Calculated properties

O8 Pm1 S2 Tl1 [C2/m]; DFT-r2SCAN; Vzz(Tl) -4.61 ×10²¹ V/m²; EFG asymmetry (Tl) 0.02; Vzz(S) -2.95 ×10²¹ V/m²; EFG asymmetry (S) 0.15; abs(CQ) for S 4.94 MHz; position of the highest-frequency peak in the sulfur NQR spectrum 2.48 MHz